tetragonal ordered Ge0.5Si0.5S2 (#82); r²SCAN; vibrational entropy (50 K): 7.5 J/(mol K); vibrational entropy (100 K): 23.7 J/(mol K); vibrational entropy (200 K): 53.7 J/(mol K); vibrational entropy (298 K): 77.4 J/(mol K); vibrational entropy (600 K): 124.8 J/(mol K); vibrational entropy (1000 K): 162.0 J/(mol K)
MoMn2Pt9 (P4/mmm); r²SCAN; energy above hull: 8 meV/atom; cohesive energy: 5.71 eV/atom; states at Fermi level: 0.70 per eV per atom; unenhanced Sommerfeld coefficient: 19.9 mJ/(mol K²); density: 17.99 g/cm³; formation energy with spin-orbit coupling: -0.422 eV/atom
tetragonal TiCo2Pt (#123), (001) in-plane biaxial strain of -2.25%; PBEsol+DMFT; electronic heat capacity coefficient γ: 17.556 mJ/(mol K²)
RuCo2NiAl2 (P3m1); PBEsol+DMFT; electronic heat capacity coefficient γ: 32.100 mJ/(mol K²)
Pt5Ag3 (Amm2); r²SCAN; energy above hull: 26 meV/atom; cohesive energy: 4.66 eV/atom; states at Fermi level: 0.84 per eV per atom; unenhanced Sommerfeld coefficient: 15.92 mJ/(mol K²); density: 16.99 g/cm³; formation energy with spin-orbit coupling: -0.024 eV/atom
cubic LaMgAuGa (#216); r²SCAN; energy above hull: 118 meV/atom; cohesive energy: 3.61 eV/atom; states at Fermi level: 0.38 per eV per atom; unenhanced Sommerfeld coefficient: 3.56 mJ/(mol K²); density: 7.84 g/cm³; formation energy with spin-orbit coupling: -0.634 eV/atom
tetragonal Sc2PtAl8 (#123); r²SCAN; energy above hull: 24 meV/atom; cohesive energy: 4.46 eV/atom; states at Fermi level: 0.29 per eV per atom; unenhanced Sommerfeld coefficient: 7.6 mJ/(mol K²); density: 4.40 g/cm³; formation energy with spin-orbit coupling: -0.601 eV/atom
tetragonal Sr5AgIn4 (#123); r²SCAN; energy above hull: 37 meV/atom; cohesive energy: 2.62 eV/atom; states at Fermi level: 0.54 per eV per atom; unenhanced Sommerfeld coefficient: 12.8 mJ/(mol K²); density: 5.10 g/cm³